Simulation summary

Formula & Symmetry & Method & Unit-cell volume (Z = 2) [Å³] & Volume per atom [Å³] \\
\hline
tetragonal ScYOS$_2$ & P4/nmm & DFT (PBEsol) & 181.5 & 18.15 \\